K2Hg3Sn2S8 [No. 41] | HSE | volume of the unit cell (Z = 4): 1748 Å³